Computed values

orthorhombic Ti4AlN2 (No. 63) / r2SCAN / magnetization M: 0.00 Bohr magnetons per atom
monoclinic SbAsP2 (No. 8), at 300 kelvin / r2SCAN+rVV10 / median heat-carrier speed in the least thermally conductive direction: 1.4 km s⁻¹ / κ-weighted median phonon lifetime for transport along the least conductive direction: 42 ps
orthorhombic MnRuSi (No. 62) / r2SCAN / elastic modulus c11: 161 GPa / elastic modulus c12: 120 GPa / elastic modulus c13: 124 GPa / elastic modulus c22: 268 GPa / elastic modulus c23: 139 GPa / elastic modulus c33: 318 GPa
rhombohedral Li3CrF6 (No. 146) / r2SCAN+U, quasi-harmonic to first order / orientation-averaged CLTE at 300 K calculated with r²SCAN+U: 28.0 ppm/°C / Grüneisen γ (r²SCAN+U, 300 K): 1.50 / r2SCAN+U thermal pressure coefficient at 300 K: 5.10 MPa/K
Zr4PN2S (P-6m2) / r2SCAN / first-neighbor distance r(Zr–N): 2.30 Å / first-neighbor distance r(Zr–P): 2.66 Å / first-neighbor distance r(Zr–S): 2.67 Å
ErNi4P2 (P42/mnm) / r2SCAN / reflectance (λ = 450 nm): 40 % / reflectance (λ = 550 nm): 48 % / reflectance (λ = 633 nm): 53 % / reflectance (λ = 650 nm): 54 %
Ba2BSe4 (P21/m) / r2SCAN+rVV10 / ωp: 2.89 eV / √⟨v_F²⟩: 10.1 ×10⁵ m/s / resistivity–mean free path product (ρλ): 59.6 ×10⁻¹⁶ Ω m² / lowest plasma frequency ωp: 0.17 eV / Drude plasma energy (maximum over directions): 4.99 eV / ρ × λ (best axis): 19.9 ×10⁻¹⁶ Ω m²
tetragonal Cd5S4Se (No. 87), uniaxially strained by +2% along [001] / HSE06 / calculated band gap: 0.92 eV
trigonal Li3TbAs2 (No. 164) / r2SCAN (remark: 4f levels left out) / ΔE_hull: 0.0 meV atom⁻¹ / calculated density: 5.21 g/cm3
rhombohedral Mg2Pd4AuSb (No. 166) / r2SCAN / Sb 5p orbital occupancy per atom: 3.7 / band center ε_5p − EF of occupied Sb states: -4.30 eV
monoclinic Sr3BiV3O12 (No. 12) / r2SCAN / conduction-band effective mass: 3.20 m_0
rhombohedral Pt3Ag5 (No. 166) / r2SCAN / volume per atom: 16.3 Å³/atom
trigonal Ge6SSe3Te2 (No. 156) / PET-MAD-S 1.6 (machine-learned potential) / lowest zone-centre optic mode frequency (negative when imaginary): 30.81 cm⁻¹
tetragonal BeCd3Te4 (No. 121) / PBEsol / K0: 46 GPa
monoclinic Ca3Sc2Bi4 (No. 12) / r2SCAN+rVV10 / real permittivity ε′ at 633 nm: 8.3 / ε2 at 633 nm: 15
NbMnRuGe (F-43m) / r2SCAN / elastic modulus c11: 403 GPa / elastic modulus c12: 169 GPa / elastic modulus c44: 107 GPa
HfZr3Br8 (R3m), on the lattice of HfZr3Cl8 / SevenNet-0+D3(BJ) (machine-learned potential) / lowest zone-centre optic mode frequency (negative when imaginary): 57.65 cm⁻¹
tetragonal La2ZnBi4 (No. 115) / r2SCAN+rVV10 / avg. Bader charge (La): 1.48 e / avg. Bader charge (Zn): -0.05 e / avg. Bader charge (Bi): -0.73 e
monoclinic Zn3Se2S (No. 9), S_Zn center, Wyckoff site 4a, x = 0.02, y = 0.42, z = 0.01 / DD-RSH-CAM / ε(−/2−) − Ev: 2.24 eV / Ec − ε(−/2−): 1.07 eV
tetragonal Ca3SnS4(001) surface (No. 123), outermost layer half a plane of SnS, subsurface CaS, from the bulk band edges / r2SCAN / surface ionization potential: 4.18 eV
Ba2Pt (R-3m) / PBEsol+SOC / DOS near EF (about ±0.2 eV): 0.535 states/eV per atom / ⟨vF⟩: 4.103 10⁵ m/s
monoclinic ZnIn2TeS3 (No. 10) / r2SCAN+rVV10 / exfoliation energy: 17.0 meV/Å² / per-atom exfoliation energy: 33 meV atom⁻¹ / ionisation energy of the monolayer: 5.87 eV / monolayer electron affinity χ: 4.49 eV
tetragonal CaAl2Se4 (No. 97) / r2SCAN+rVV10 / volume per atom: 24.9 Å³/atom
tetragonal Cu2SiTe4 (No. 121) / r2SCAN+rVV10 / ρλ product along the least favorable axis: 24.0 ×10⁻¹⁶ Ω m²
cubic K4ZnPu3O12 (No. 229) / r2SCAN+U / ΔE_hull: 71 meV atom⁻¹ / calculated density: 6.49 g/cm3
a-PTaO5 in contact with single-layer WSe2 / r2SCAN with hybrid band edges (remark: a learned potential made the glass; this method failed its lab check) / conduction band offset (PTaO5 relative to WSe2): 0.126 eV / valence band offset (barrier for holes): 4.515 eV
orthorhombic ZnSnPAs (No. 24) / HSE06 / calculated band gap: 1.14 eV
monoclinic Mg2PdAuAl (No. 15) / OFR2 / ΔEf: -0.55 eV/atom
triclinic MgSO3·5H2O (No. 1) / r2SCAN+rVV10 / modulus of elasticity in shear: 12 GPa / Young's modulus: 32 GPa
monoclinic YBiS3 (No. 11) / r2SCAN+rVV10 / phonon cut-off frequency ν_max: 319 cm⁻¹ / zone-center wavenumber νLO of the highest longitudinal mode: 319 cm⁻¹ / average phonon frequency ⟨ω⟩: 176 cm⁻¹ / Debye temperature from the mean lattice vibrational frequency: 337 K / maximum phonon gap: 12 cm⁻¹ / vibrational zero-point energy: 32.6 meV atom⁻¹
rhombohedral SrCo2(AsO4)2 (No. 148) / r2SCAN+U / O 2p orbital occupancy per atom: 5.1 / occupied O 2p band centre relative to the VBM: -3.37 eV
CuAuGa2O4 (P-6m2), (10-12) surface, ending in half a plane of O over CuO, from the bulk band edges / HSE06 / conduction band minimum below the vacuum level: 4.34 eV